First-principles data

Sc5MoRu6 (space group Immm) was studied in r2SCAN meta-GGA, where its unit cell volume (24 atoms) equals 383.5 Å³.

rhombohedral Y8Sn3BiTe4 (space group R-3m) was studied in r²SCAN+rVV10, where its unit-cell volume (hexagonal axes) equals 1437 Å³ and its number of formula units Z equals 3.

tetragonal La2RuInO6 (space group I4/m) was studied in MACE-MPA-0 (machine-learned potential), where its volume of the conventional unit cell equals 268.6 Å³ and its number of atoms in the cell equals 20.

Within PET-OMAD-S (machine-learned potential), trigonal GaBP2 (space group P3m1) is found to have a conventional cell volume (Z = 2) of 124.1 Å³.

hexagonal CsCrI3 (space group P6_3/mmc) was studied in r2SCAN meta-GGA, where its unit cell volume equals 784.4 Å³, its number of atoms in the cell equals 20 and its volume per atom equals 39.22 Å³.

Within GGA-PBEsol, monoclinic Ca2NiI (space group P2_1/m) is found to have a volume of the conventional unit cell of 215.7 Å³ and a number of formula units Z of 2.

A15 Ta3Sn was studied in GGA-PBEsol, where its unit cell volume equals 145.8 Å³, its number of formula units Z equals 2 and its volume per atom equals 18.23 Å³.

orthorhombic La2Cu4Zn5 (space group Fmmm) was studied in r2SCAN meta-GGA, where its conventional cell volume equals 773.5 Å³ and its number of formula units Z equals 4.

Within r2SCAN meta-GGA, tetragonal PtNi4Cu5 (space group P4/mmm) is found to have a volume of the unit cell (10 atoms) of 114.9 Å³.

Within DFT-LDA, rhombohedral MnNiS2 (space group R-3m) is found to have a unit cell volume (hexagonal axes) of 157.7 Å³ and a number of atoms in the cell of 12.

cubic perovskite BaZrS3 was studied in GGA-PBEsol, where its unit cell volume equals 123.3 Å³ and its number of formula units Z equals 1.

Within SevenNet-0 (machine-learned potential), Ge6SiO8 (space group F-43m) is found to have a volume of the unit cell of 991.0 Å³ and a number of formula units Z of 4.

Within r2SCAN meta-GGA, CaLaTi4Ir6 (space group I4/mmm) is found to have a cell volume V (Z = 2) of 404.7 Å³.

Within r²SCAN+rVV10, cubic Fe4Co3Ni (space group Im-3m) is found to have a unit cell volume (Z = 2) of 181.1 Å³.

Within GGA-PBEsol, monoclinic Ti3N4 (space group C2/m) is found to have a conventional cell volume (Z = 2) of 146.2 Å³ and a volume per atom of 10.44 Å³.

rhombohedral BHS (space group R3m) was studied in vdW-DF3-opt2, where its unit-cell volume (hexagonal axes, Z = 3) equals 112.9 Å³.

tetragonal CaCu4Al8 (space group I4/mmm) was studied in r²SCAN+rVV10, where its unit cell volume (26 atoms) equals 389.0 Å³.

Within DFT-LDA, chalcopyrite AgInSe2 (space group I-42d) is found to have a volume of the unit cell (Z = 4) of 432.3 Å³ and a volume per atom of 27.02 Å³.

orthorhombic BeSnN2 (space group Pna2_1) was studied in r²SCAN+rVV10, where its volume of the unit cell equals 173.9 Å³, its number of atoms in the cell equals 16 and its volume per atom equals 10.87 Å³.

Within GGA-PBEsol, rhombohedral AlBAs2 (space group R3m) is found to have a unit-cell volume (hexagonal axes, Z = 3) of 218.1 Å³ and a volume per atom of 18.18 Å³.

trigonal In2Ga2S3Se (space group P3m1) was studied in HSE06+D3, where its unit-cell volume equals 200.9 Å³ and its number of atoms in the cell equals 8.

tetragonal PrInSn2 (space group P4/mmm) was studied in r2SCAN meta-GGA, where its conventional cell volume equals 107.8 Å³, its number of atoms in the cell equals 4 and its volume per atom equals 26.95 Å³.

tetragonal BeCdO2 (space group I-42d) was studied in r2SCAN meta-GGA, where its unit-cell volume equals 165.7 Å³, its number of atoms in the cell equals 16 and its volume per atom equals 10.35 Å³.

Within r²SCAN+rVV10, trigonal TaSeS (space group P3m1) is found to have a volume of the unit cell (Z = 1) of 62.22 Å³.

tetragonal SrCa2Ga3 (space group P4/mmm) was studied in GGA-PBEsol, where its conventional cell volume equals 150.0 Å³ and its number of formula units Z equals 1.

Within r2SCAN meta-GGA, rhombohedral CuAlS2 (space group R3m) is found to have a unit cell volume (hexagonal axes) of 198.8 Å³, a number of atoms in the cell of 12 and a volume per atom of 16.57 Å³.

Within SCAN, hexagonal KIrS2 (space group P6_3/mmc) is found to have a unit cell volume (8 atoms) of 157.4 Å³.

Within r2SCAN meta-GGA, monoclinic NbW5 (space group C2/m) is found to have a cell volume V (Z = 2) of 194.3 Å³ and a volume per atom of 16.19 Å³.

CuBe (space group Pm-3m) was studied in revTPSS, where its conventional cell volume (Z = 1) equals 18.90 Å³.

hexagonal TaC (space group P-62m) was studied in SevenNet-0 (machine-learned potential), where its cell volume equals 72.81 Å³ and its number of atoms in the cell equals 6.

cubic Mg2Pt6B (space group Fm-3m) was studied in r2SCAN meta-GGA, where its unit cell volume (Z = 4) equals 527.4 Å³.

tetragonal Li2AlBS4 (space group I-4) was studied in r2SCAN meta-GGA, where its volume of the unit cell (Z = 2) equals 277.8 Å³.